CaMgAgEu (F-43m, cubic) by GGA-PBEsol (remark: not the ground state) => elastic stiffness coefficient c12 27.33 GPa, elastic stiffness coefficient c44 23.20 GPa, largest single-site spin moment (m_max) 6.861 Bohr magnetons, polycrystalline Poisson's ratio ν (Hill average) 0.300, longitudinal sound speed in the polycrystalline material 3.253 km s⁻¹, vt (polycrystal) 1.737 km s⁻¹